First-principles data

Q: What does MS2 give for D019 Mg₀.₂₅Cd₀.₇₅?
A: The computed bandgap energy is 0.0 eV.
In experiments on MgCd3 (P63/mmc), the band gap is 0 eV (DO_19, a metal, no gap).

Task: estimate the DFT (r2SCAN) result for the (001) surface plane of briartite (Cu₂FeGeS₄) (outermost layer half a layer of Cu, subsurface 2 S).
Answer: sphere-integrated magnetic moment of the topmost iron atoms 3.25 Bohr magnetons

Task: estimate the DFT (r2SCAN) result for La₂AuAl₇ (space group P4mm).
Answer: first-neighbor distance r(Au–Al) 2.50 Å, distance between nearest aluminum atoms 2.55 Å and first-neighbor distance r(La–Al) 3.27 Å

Q: What does r²SCAN+rVV10 give for tricesium monoxide (space group P6₃/mcm)?
A: The absolute value of the nuclear quadrupole coupling constant of oxygen is 0.952 MHz and the position of the highest-frequency peak in the oxygen NQR spectrum is 0.286 MHz.

Task: estimate the DFT (r2SCAN) result for YZn₂In (space group Pmma).
Answer: σ_abs/V for a small spherical nanoparticle in water at λ = 400–700 nm 13 μm²/μm³ and σ_abs/V for a small spherical nanoparticle in water at λ = 700–1350 nm 4.5 μm²/μm³

Task: estimate the DFT (r2SCAN) result for the (011) surface plane of Sc₈Ru₂Ga (space group Imm2) (outermost layer ScRu, subsurface Sc).
Answer: work function Φ 3.5 eV

Task: estimate the BEEF-vdW result for Mo3Ir (space group Pm-3n) (at 2.5 GPa).
Answer: min. optical phonon freq. at Γ (imag. as negative) 85.45 cm^-1

Q: What does DFT (r2SCAN) give for Sc₂PdAl (space group P4/mmm)?
A: The first-neighbor distance r(Sc–Pd) is 2.85 Å and the first-neighbor distance r(Sc–Al) is 2.93 Å.

Q: What does r²SCAN+U give for Ca₃FeAlZr₂SiO₁₂ (space group I4̄2d)?
A: The principal EFG component V_zz at the Zr site is 9.13 ×10²¹ V/m², the asymmetry parameter of the electric field gradient at Zr is 0.31, the absolute value of the nuclear quadrupole coupling constant of zirconium is 38.8 MHz and the position of the highest-frequency peak in the zirconium NQR spectrum is 11.4 MHz.

Q: What does DFT (r2SCAN) give for LiRhO₂ (space group Fd3̄m)?
A: The heat of formation is -1.4 eV atom⁻¹.

Task: estimate the DFT (r2SCAN) result for α-BiB3O6 (space group C2).
Answer: elastic constant C11 214 GPa, elastic constant C12 67.6 GPa, elastic constant C13 66.1 GPa, elastic constant C22 46.5 GPa, elastic constant C23 10.5 GPa and elastic constant C33 132 GPa

Q: What does DFT (r2SCAN) give for Sc₂Ni₂Sn (space group Immm)?
A: The principal EFG component V_zz at the Sc site is 1.34 ×10²¹ V/m², the asymmetry parameter of the electric field gradient at Sc is 0.30, the absolute value of the nuclear quadrupole coupling constant of scandium is 7.14 MHz, the position of the highest-frequency peak in the scandium NQR spectrum is 1.52 MHz, the principal EFG component V_zz at the Ni site is 6.24 ×10²¹ V/m² and the asymmetry parameter of the electric field gradient at Ni is 0.61.

Q: What does hybrid DFT (HSE06) give for TlZnF₆ (space group R3̄)?
A: The computed single-spin-channel band gap is 5.23 eV.

Q: What does rVV10 give for SnO (space group Pmn21) (-2% biaxial strain in the (001) plane) (remark: without LO-TO splitting)?
A: The highest optical phonon frequency at Γ is 472 cm^-1.

Q: What does hybrid DFT (HSE06) give for LiInNpCl₆ (space group P3̄1c)?
A: The computed bandgap energy is 2.0 eV.

Task: estimate the DFT (r2SCAN) result for Gd₃NbO₇ (space group Pnma).
Answer: highest phonon frequency ω_max 877 cm^-1, phonon band center 314 cm^-1, Debye temp. (from avg. phonon frequency) 603 K, largest phonon DOS gap 32 cm^-1, zero-point energy 58.4 meV atom⁻¹ and specific heat at constant volume at 298 K 0.326 J/(g K)

Task: estimate the r²SCAN+U result for Lu₂NiMnO₆ (space group P2₁/c) (evaluated at temperature T = 600 K).
Answer: phononic part of the thermal conductivity for heat flow along the crystallographic a axis 3.1 W/(m K), κ_L along b 3.3 W/(m K) and c-axis phonon thermal conductivity k_ph 3.0 W/(m K)

Q: What does DFT (r2SCAN) give for Au8Zn2Al (space group C2/m)?
A: The PDOS(E_F) of gold 5d orbitals per eV per atom of Au is 0.074, the PDOS(E_F) of zinc 3d orbitals per eV per atom of Zn is 0.005 and the PDOS(E_F) of aluminum 3p orbitals per eV per atom of Al is 0.39.

Task: estimate the DFT (r2SCAN) result for SrBOF₃ (space group P2₁/c).
Answer: average atomic basin volume of strontium from Bader analysis 16.5 Å³, average atomic basin volume of boron from Bader analysis 1.1 Å³, average atomic basin volume of oxygen from Bader analysis 13.2 Å³ and average atomic basin volume of fluorine from Bader analysis 12.9 Å³

Task: estimate the r²SCAN+U result for Zn2FeAl3O8 (space group R-3m) (at 300 K).
Answer: phononic part of the thermal conductivity for heat flow along the crystallographic a axis 24 W/(m K), κ_L along b 24 W/(m K) and c-axis phonon thermal conductivity k_ph 27 W/(m K)

Q: What does DFT (PBEsol) give for SmAuO₂ (space group R3̄m)?
A: The heat of formation is -2.0 eV atom⁻¹.

Q: What does DFT (r2SCAN) give for MgNbIr₂ (space group I4/mmm)?
A: The wavelength of the dip in R(λ) is 640 nm and the reflectance at the dip is 51 %.

Q: What does DFT (r2SCAN) give for BaB₂C₂ (space group I4/mcm)?
A: The ⟨q_Bader⟩(Ba) is 1.38 e, the ⟨q_Bader⟩(B) is 1.81 e and the ⟨q_Bader⟩(C) is -2.50 e.

Task: estimate the r²SCAN+rVV10 with dielectric-dependent hybrid r²SCAN band edges result for BeTe (100) (F4̄3m) on a CuBr (100) (F4̄3m) substrate, coincidence cell 2 (remark: not checked against measurements).
Answer: VBO (BeTe − CuBr) 0.29 eV and CBO (BeTe − CuBr) 0.34 eV

Q: What does r²SCAN+rVV10 give for C₄H₄O₄Br₂ (space group C2/c)?
A: The CBM effective mass is 3.20 m0.

Q: What does DFT (LDA) give for dicalcium ruthenate (space group Cmce) (8 GPa)?
A: The magnetization M is 0.1 μB/atom.

Task: estimate the r²SCAN+rVV10 result for PtGe2Te2S2 (space group C2/m).
Answer: E_above_hull 98 meV atom⁻¹, crystal binding energy relative to isolated atoms 3.92 eV atom⁻¹, ρ_calc 6.61 g/cm^3 and formation energy per atom including spin-orbit coupling -0.284 eV atom⁻¹

Task: estimate the DFT (r2SCAN) result for Zr2GeTe (space group R3m).
Answer: solar absorptance α_s (opaque) 50 %, visible light transmittance of a 10 nm film 27 %, spectral extent of optical hyperbolicity 0.00 eV and avg. Im ε_inter for λ from 800 to 2500 nm 34

Task: estimate the hybrid DFT (HSE06) result for a substitutional fluorine impurity at the oxygen site paired with a missing hafnium atom in hafnium orthosilicate (space group I4₁/amd) (remark: the host may rearrange around F_O–v_Hf(+2); a lower state of F_O–v_Hf(+2) may be missing; the host may rearrange around v_Hf(+1)).
Answer: pair binding energy (isolated defects minus complex) for F_O⁺¹ + v_Hf⁺¹ → (F_O-v_Hf)⁺² 1.25 eV

Task: estimate the DFT (r2SCAN) result for La₂Y₃Sn₂ (space group C2/m).
Answer: DOS at E_F with SOC 0.54 per eV per atom

Task: estimate the DFT (r2SCAN) result for Li₄O(CO₃) (space group Cm).
Answer: E_above_hull 74 meV atom⁻¹, crystal binding energy relative to isolated atoms 4.75 eV atom⁻¹ and ρ_calc 1.94 g/cm^3

Q: What does DFT (LDA) give for CaO₃ (space group Aea2)?
A: The V/N is 12 Å³/atom.